First-principles data

compound; space group; theory; magnitude of the valence-band-edge exchange splitting [eV]; abs(E_CBM↑ − E_CBM↓) [eV]; Z factor at the valence band edge; Z_CBM
FeNbF6; P-1; GW (G0W0 from r2SCAN); 2.56; 0.59; 0.51; 0.63